First-principles data

Sr2AuGa3 [Pmm2] by DFT (r2SCAN) → bulk modulus K 49 GPa